{"compound": "Co(PF6)2", "space_group": "P-1", "method": "r2SCAN+U+rVV10", "hole effective mass along the a axis [m_0]": 22}
{"compound": "SrYMgFeO6", "space_group": "Pc", "method": "r2SCAN+U", "E_f [eV/atom]": -2.67}
{"compound": "fcc Cu(110) deposited on α-SrTa2O6(001)", "method": "r2SCAN+rVV10", "remark": "this method failed a lab check: work of separation", "interfacial work of separation [J/m^2]": 1.12}
{"compound": "intermetallic Ti2Au", "space_group": "I4/mmm", "method": "DFT (PBEsol)", "lowest Γ-point phonon frequency excluding acoustic modes (imaginary reported as negative) [cm⁻¹]": 125.2}
{"compound": "sodium chromium chloride (Na6CrCl8)", "space_group": "I4/mmm", "method": "r2SCAN+U", "chromium site moment [μB]": 3.50}
{"compound": "CoPd2Se4", "space_group": "Imma", "method": "DFT (r2SCAN)", "unscreened Drude ħω_p [eV]": 2.85, "lowest unscreened intraband plasma energy over electric-field directions [eV]": 2.68, "lowest volume plasmon energy E_p [eV]": 19.67, "α_s (opaque sample) [%]": 46, "luminous transmittance of a 10 nm thick film [%]": 25, "width of the energy range where the principal components of Re ε differ in sign [eV]": 0.00}
{"compound": "alpha-aluminum(III) oxide", "system": "carbon-for-aluminum substitution complexed with a hafnium-for-aluminum substitution (C_Al–Hf_Al)", "method": "PBE0", "remark": "C_Al–Hf_Al(-2) has rearranged away from the named sites; C_Al–Hf_Al(-3) has rearranged away from the named sites; the host may rearrange around C_Al–Hf_Al(-3)", "charge-state transition level (3-/2-) referenced to the VBM [eV]": 6.58}
{"compound": "Nd2Ta2O7Cl2", "space_group": "C2/m", "system": "evaluated at temperature T = 600 K", "method": "DFT (r2SCAN)", "κ-weighted median phonon group velocity for transport along the most conductive direction [km/s]": 2.5, "median τ_ph (heat carriers, highest-κ direction) [ps]": 3.0}
{"compound": "Cs3RbNa2BiAs", "space_group": "P3m1", "method": "DFT (r2SCAN)", "calculated minimum direct band gap [eV]": 0.445}
{"compound": "intermetallic Ta2Al3", "space_group": "C2/m", "method": "DFT (r2SCAN)", "perceptual lightness L*": 77, "CIELAB a*": 1, "b* value": 4, "CIELAB chroma C*": 4}
{"compound": "β-PbF2(110)/orthorhombic CaB2O4(001)", "method": "r2SCAN+rVV10 with HSE06 band edges", "valence-band edge of the film above that of the substrate [eV]": -0.17}
{"compound": "cubic yttrium sesquioxide", "space_group": "Ia-3", "system": "germanium-for-yttrium substitution complexed with a germanium-for-yttrium substitution (Ge_Y–Ge_Y)", "method": "DFT (r2SCAN)", "remark": "some electrons of Ge_Y–Ge_Y(-4) may be the host's own; the host may rearrange around Ge_Y–Ge_Y(-4)", "metastable charge-state transition level (4-/3-) referenced to the VBM [eV]": 4.41}
{"compound": "scandium telluride (ScTe4)", "space_group": "P4/mcc", "method": "r2SCAN+rVV10", "remark": "metallic, and in good metals electrons carry most of the heat", "electronic thermal conductivity at 300 K from the Wiedemann–Franz law (r2SCAN) [W/m·K]": 8.7, "B/G": 1.43, "longitudinal sound velocity [km/s]": 3.13, "transverse acoustic velocity [km/s]": 1.88, "mean sound velocity v_m [km/s]": 2.08, "Θ_D [K]": 197, "κ_min [W/m·K]": 0.39}
{"compound": "potassium scandium gallium bromide (K2ScGaBr6)", "space_group": "R-3", "method": "r2SCAN + spin-orbit coupling", "SOC-induced valence-band spin splitting [meV]": 0.00, "valence-band linear Rashba/Dresselhaus spin-splitting coefficient [eV Å]": 0.00, "spin-orbit-induced spin splitting in the conduction band [meV]": 0.00, "conduction band spin splitting parameter α_c [eV Å]": 0.00}
{"compound": "In2AlNSb2", "space_group": "P3m1", "method": "DFT (r2SCAN)", "lowest Γ-point phonon frequency excluding acoustic modes (imaginary reported as negative) [cm⁻¹]": 30.28}
{"compound": "titanium telluride (Ti3Te)", "space_group": "Pm-3m", "method": "DFT (r2SCAN)", "mass per unit volume [g/cm³]": 6.402, "average nearest-neighbor distance ⟨d_NN⟩ [angstrom]": 2.919, "unit-cell parameter a [angstrom]": 4.128, "minimum nearest-neighbour distance for Ti [angstrom]": 2.919}
{"compound": "cadmium thallium antimonide (Cd3Tl2Sb3)", "space_group": "C2/m", "method": "hybrid DFT (HSE06)", "calculated direct band gap [eV]": 0.60, "calculated band gap with SOC [eV]": 0.17, "calculated smallest direct gap including spin–orbit coupling (SOC) [eV]": 0.43}
{"compound": "inverse perovskite Ti3InN", "method": "DFT (r2SCAN)", "abs. cross section per particle volume (small sphere in water, 400–700 nm) [μm²/μm³]": 12, "abs. cross section per particle volume (small sphere in water, 700–1350 nm) [μm²/μm³]": 5.7}
{"compound": "intermetallic Ga4Sn", "space_group": "I4/mmm", "method": "DFT (r2SCAN)", "4s orbital population per Ga atom (occupied states)": 1.1, "E_F-referenced center of mass of the occupied Ga 4s partial DOS [eV]": -6.14, "4p orbital population per Ga atom (occupied states)": 2.0, "E_F-referenced center of mass of the occupied Ga 4p partial DOS [eV]": -4.18, "5s orbital population per Sn atom (occupied states)": 1.7, "E_F-referenced center of mass of the occupied Sn 5s partial DOS [eV]": -6.10}
{"compound": "beta-acetonitrile (ethanenitrile)", "space_group": "Cmc21", "system": "at 6 gigapascals", "method": "r2SCAN+D3(BJ)", "calculated minimum direct band gap [eV]": 6.354}
{"compound": "ordered W0.75Mo2.25Ge", "space_group": "Pm", "method": "DFT (r2SCAN)", "D(E_F) [per eV per atom]": 0.46}
{"compound": "intermetallic La5Ru2Ir", "space_group": "I4/mcm", "method": "DFT (r2SCAN)", "5d orbital population per La atom (occupied states)": 2.2, "E_F-referenced center of mass of the occupied La 5d partial DOS [eV]": -1.98, "4f orbital population per La atom (occupied states)": 0.2, "E_F-referenced center of mass of the occupied La 4f partial DOS [eV]": -1.55, "4d orbital population per Ru atom (occupied states)": 7.4, "E_F-referenced center of mass of the occupied Ru 4d partial DOS [eV]": -1.89}
{"compound": "intermetallic Ti12ZnGa3", "space_group": "P4/mmm", "system": "indium-for-gallium substitution (In_Ga) (site 2 of 2), site fraction 1/6", "method": "DFT (PBEsol)", "mean density of states in a window of roughly ±0.4 eV centred on E_F [states/eV per atom]": 1.127}
{"compound": "intermetallic CaCu6Ga4", "space_group": "P-6m2", "method": "DFT (r2SCAN)", "EFG tensor eigenvalue V_zz for Ca [×10²¹ V/m²]": -0.72, "η of the EFG at Ca": 0.00, "modulus of the calcium nuclear quadrupole coupling e²Qq/h [MHz]": 0.708, "highest NQR transition frequency for Ca [MHz]": 0.152}
{"compound": "cesium cadmium iridium bromide (CsCdIrBr6)", "space_group": "P312", "method": "r2SCAN+rVV10", "energy offset between the first and second valence bands [eV]": 0.00}
{"compound": "cadmium(II) selenide (CdSe)", "space_group": "Fm-3m", "method": "DFT (PBEsol)", "mean density of states in a window of roughly ±0.4 eV centred on E_F [states/eV per atom]": 0.335}
{"compound": "Be2SeS", "space_group": "P-4m2", "method": "hybrid DFT (HSE06)", "lattice thermal conductivity (LTC) along the highest-LTC direction, HSE06-BTE, 300 K [W/m·K]": 92.93}
{"compound": "TiMnO4", "space_group": "P21/c", "system": "-2% biaxial strain in the (001) plane", "method": "DFT (r2SCAN)", "magnetic moment per atom [μB per atom]": 0.00}
{"compound": "Cd2Hg3S5", "space_group": "R3m", "system": "-2.4% uniaxial strain along [1-100]", "method": "DFT (PBEsol)", "cell volume per atom [Å3/atom]": 25.1}
{"compound": "CuAuAl2O4", "space_group": "P-6m2", "method": "DFT (r2SCAN)", "rms vibrational amplitude of copper along a single axis at T = 0 K [angstrom]": 0.045, "rms vibrational amplitude of gold along a single axis at T = 0 K [angstrom]": 0.029, "rms vibrational amplitude of aluminum along a single axis at T = 0 K [angstrom]": 0.042, "rms vibrational amplitude of oxygen along a single axis at T = 0 K [angstrom]": 0.048}
{"compound": "rock salt gallium mononitride", "system": "under biaxial strain of +4.5% in the (110) plane", "method": "GFN1-xTB (tight binding)", "lowest Γ-point phonon frequency excluding acoustic modes (imaginary reported as negative) [cm⁻¹]": -164.4}
{"compound": "Ni2W(CN)8", "space_group": "I4/mcm", "method": "DFT (r2SCAN)", "calculated band-gap energy [eV]": 1.18}